DFT results

Q: What does DFT (r2SCAN) give for RhSb₂O₆ (P4₂/mnm, no. 136)?
A: The magnetic moment per atom is 0.0 μ_B/atom.

Q: What does PBE0 give for a chlorine substitutional on oxygen next to a fluorine substitutional on oxygen (Cl_O–F_O) in m-zirconium oxide?
A: The pair binding energy for (Cl_O-F_O)⁺² from Cl_O⁺¹ + F_O⁺¹ (energy released on pairing) is 0.03 eV, the pair binding energy for (Cl_O-F_O)⁺¹ from Cl_O⁰ + F_O⁺¹ (energy released on pairing) is 0.19 eV and the pair binding energy for (Cl_O-F_O)⁰ from Cl_O⁰ + F_O⁰ (energy released on pairing) is 0.37 eV.

Task: estimate the PBEsol+SOC result for HfRuSb (F4̄3m, no. 216).
Answer: maximum phonon energy 26 meV

Q: What does DFT (r2SCAN) give for BaZr₂F₁₀ (C2/c, no. 15)?
A: The vibrational free energy at 50 K is 49 meV per atom, the vibrational free energy at 100 K is 46 meV per atom, the vibrational free energy at 200 K is 31 meV per atom, the vibrational free energy at 298 K is 7 meV per atom, the vibrational free energy at 600 K is -104 meV per atom and the vibrational free energy at 1000 K is -310 meV per atom.

Q: What does MACE-MPA-0 (machine-learned potential) give for Pt₂PdNiSi₄ (Pm, no. 6)?
A: The formation energy per atom is -0.6 eV/atom.

Task: estimate the HSEsol result for Cd₅S₂Se₂Te (P1, no. 1).
Answer: theoretical electronic band gap 0.3 eV

Q: What does HSE06+SOC give for holes in Zn2TeSe (P-4m2)?
A: The Seebeck coefficient α for a doping density of 1e+18/cm³ at 300 K is 380 uV/K, the Seebeck coefficient α for a doping density of 1e+19/cm³ at 300 K is 206 uV/K, the Seebeck coefficient α for a doping density of 1e+20/cm³ at 300 K is 103 uV/K and the Seebeck coefficient α for a doping density of 1e+21/cm³ at 300 K is 33 uV/K.

Q: What does r2SCAN+U give for MnRhTeO6 (P-31c) (remark: may be too low, without LO-TO splitting)?
A: The max. phonon frequency is 656 cm^-1.

Task: estimate the DFT (PBEsol) result for Pd₅Se₄ (P2₁/c, no. 14).
Answer: bulk resistivity at room temperature 38 μΩ-cm

Q: What does PBEsol+DMFT give for Ta₅Cr₄ (I4/mmm, no. 139)?
A: The largest persistent d-electron local moment in the paramagnet is 0.183 μB, the instantaneous d-shell moment (maximum over sites) is 1.912 μB and the mass enhancement m*/m is 1.164.

Q: What does DFT (r2SCAN) give for Zn₄B₆O₁₂S (I4̄3m, no. 217)?
A: The static dielectric constant ε0 is 7.

Task: estimate the r2SCAN+rVV10 result for PbHgS₂ (R3̄m, no. 166).
Answer: shortest Hg–S distance 2.30 angstrom and shortest Pb–S distance 2.95 angstrom

Q: What does r2SCAN+SOC give for Zr₂Au₃In₂ (R3̄m, no. 166)?
A: The formation energy per atom is -0.4 eV/atom.

Task: estimate the r2SCAN+rVV10 result for a film of Mn₂Au(001) on NbAs(001).
Answer: smallest cross-interface atomic separation 2.61 angstrom

Task: estimate the r2SCAN+rVV10 result for C6H6BBrO2 (P-1).
Answer: effective electron mass at 20° to the a* axis 3.2 mₑ, effective electron mass along a direction 25° from [010] 4.8 mₑ and electron effective mass me* at 10° to [111] 12 mₑ

Q: What does r2SCAN-L give for MoAl₂ (Cmmm, no. 65)?
A: The electronic DOS in a window of about ±0.2 eV centered on the Fermi energy is 0.705 states/eV per atom.